DFT results

compound, space group, system, theory, remark, result, expt.
MgCd2ZnO4, Imma, at 300 K, DFT (r2SCAN), -, cubic anharmonic force as a percentage of the harmonic force at classical thermal displacements 18; percent 4-phonon contribution to τ⁻¹ of heat-carrying phonons 11; coherences' conductivity κ_C as a percentage of total lattice thermal conductivity 13, -
cubic tantalum nitride (100)/tetragonal hafnium oxide (001), -, -, r²SCAN+rVV10, -, shortest nearest-neighbour distance across the interface 2.07 Å; dipole potential step across the interface -1.10 eV, -
HfFeGe, No. 139, -, DFT (r2SCAN), -, plasma energy 3.85 eV; rms Fermi velocity ⟨v_F²⟩^(1/2) 4.37 ×10⁵ m/s; product of electrical resistivity ρ and carrier mean free path λ 15.5 ×10⁻¹⁶ Ω m²; lowest free-carrier plasma energy 3.76 eV; maximum plasma energy ħω_p 4.03 eV; ρλ product along the best axis 14.7 ×10⁻¹⁶ Ω m², -
Ca4Nb2O9, No. 14, "Ca-site La, 4e (0.29, 0.5, 0.77)", r²SCAN with HSE06 band edges, further charges may be stable, transition level ε(+1/0) measured from the VBM 4.32 eV; transition level ε(+1/0) measured down from the CBM 0.63 eV, -
YV6Sn6, No. 191, "Sn-site Ga (6-fold site), on 1 of 18 sublattice sites", DFT (r2SCAN), -, length of lattice vector a 5.461 Å; unit cell dimension c 9.199 Å; average bond length at the dopant site (6 nearest neighbors) 2.725 Å; relative change in volume per atom -0.792 %, -
LaAuSnTe3, No. 11, -, r²SCAN+rVV10, -, hole mass along the b-axis 0.22 m_0; hole effective mass at 9 degrees from the crystallographic a direction 0.43 m_0; hole mass 9° off the ab-plane normal 1.1 m_0, -
Mn5O8, No. 166, -, r²SCAN+U, -, calculated band gap E_g 0.14 eV, -
LaPS, No. 62, electrons in the conduction band, r²SCAN + spin-orbit coupling, "The undoped crystal's own electrons and holes change the coefficient by 10 μV/K or more up to 10¹⁸ per cm³ at 600 K and up to 10¹⁹ at 900 K, and the second set's often at heavier doping and lower temperature too. Those values hang on the gap, and on giving electrons and holes the same relaxation time. r2SCAN usually makes a gap too narrow. HSE06 gives these bands a gap of 0.73 eV", maximum PF/τ at 300 K 5.1 ×10¹⁰ W/(m K² s); maximum PF/τ at 600 K 15 ×10¹⁰ W/(m K² s); maximum PF/τ at 900 K 27 ×10¹⁰ W/(m K² s), -
GaS, P-6m2, -, r²SCAN+rVV10 and r²SCAN, -, hole Fröhlich coupling constant 0.751; h⁺ polaron binding energy 33 meV; m* (hole polaron) 0.63 m_0; average LO phonon energy 43 meV, -
Mg2HfGeSe6, R3, -, PET-OMAD-S (machine-learned potential), without LO-TO splitting, maximum zone-center phonon frequency (no LO-TO splitting) 241 1/cm, -
SnS2, No. 187, at the lattice parameters of MoS2, rev-vdW-DF2, -, spectral reflectance at 589 nm 16.23 %; refractive index at a wavelength of 589 nm 1.933; optical constant k at λ = 589 nm 0.792; refractive index at a wavelength of 193 nm 1.797; optical constant k at λ = 193 nm 2.294, unstrained SnS2 (P-3m1): refractive index 2.16 (along c)
CaPb2I6, No. 166, -, r²SCAN+rVV10, -, E_above_hull 2 meV/atom; cohesive energy (E_coh) 3.01 eV atom⁻¹; density 5.37 g/cc; formation energy with SOC -1.039 eV atom⁻¹, -
Tl2Nb3Br9, No. 12, -, r²SCAN and r²SCAN+rVV10, -, maximum polar LO phonon wavenumber 266 1/cm, -
NiAs-type MgTe, -, -, HSE06 + spin-orbit coupling, -, electrical conductivity per relaxation time σ/τ of the undoped material at 600 K 3.1e-05 ×10¹⁸ per Ω m s; electrical conductivity per relaxation time σ/τ of the undoped material at 900 K 0.0033 ×10¹⁸ per Ω m s, -
BaPt(BO3)2, No. 148, -, DFT (r2SCAN), -, root-mean-square displacement of barium along the c axis at 298 K 0.079 Å; rms vibrational amplitude of barium in a direction perpendicular to c at 298 K 0.094 Å; root-mean-square displacement of platinum along the c axis at 298 K 0.072 Å; rms vibrational amplitude of platinum in a direction perpendicular to c at 298 K 0.053 Å; root-mean-square displacement of boron along the c axis at 298 K 0.084 Å; rms vibrational amplitude of boron in a direction perpendicular to c at 298 K 0.070 Å, -
Ca2B2O5, No. 2, -, DFT (r2SCAN), -, minimum boron–oxygen bond distance d_min 1.35 Å; minimum calcium–oxygen bond distance d_min 2.31 Å, -
Zr4In2C3Bi2, No. 164, -, r²SCAN+rVV10, -, magnetic moment per atom 0.00 μB/atom, -
W6Mo5Mn, P-1, -, DFT (r2SCAN), -, per-atom electron population of the occupied W(5d) states 4.9; occupied W 5d band center relative to the Fermi level -2.93 eV; per-atom electron population of the occupied Mo(4d) states 5.2; occupied Mo 4d band center relative to the Fermi level -2.87 eV; per-atom electron population of the occupied Mn(3d) states 5.6; occupied Mn 3d band center relative to the Fermi level -2.51 eV, -
Fe7Co5Ni2, No. 123, "Fe-site Pt (site 4 of 4), 14.3% Pt substitution", DFT (r2SCAN), doubtful, length of lattice vector a 2.851 Å; unit cell dimension c 20.05 Å; average bond length at the dopant site (14 nearest neighbors) 2.735 Å, -
BaRhHf7O16 (1-20), No. 1, -, DFT (r2SCAN), may be polar, E_surf 1.04 J m⁻², -
BaCaO2, No. 62, evaluated at temperature T = 300 K, DFT (r2SCAN), -, cubic anharmonic force as a percentage of the harmonic force at classical thermal displacements 17; percent 4-phonon contribution to τ⁻¹ of heat-carrying phonons 8; coherences' conductivity κ_C as a percentage of total lattice thermal conductivity 10, -
ScRuSn4, No. 140, -, DFT (r2SCAN), -, principal EFG component V_zz at the Sc site -4.97 ×10²¹ V/m²; EFG asymmetry parameter η at the Sc site 0.00; Sc quadrupolar coupling magnitude 26.4 MHz; max. NQR freq. (Sc) 5.66 MHz; principal EFG component V_zz at the Ru site -1.63 ×10²¹ V/m²; EFG asymmetry parameter η at the Ru site 0.00, -
NaIBr3 (100), No. 2, 11.1 Å thick layer, N12-SX, doubtful: it includes the strain energy of another functional's geometry, E_surf 0.08 J m⁻², -
Fe6AlSn, No. 123, -, DFT (r2SCAN), -, density 7.69 g/cc, -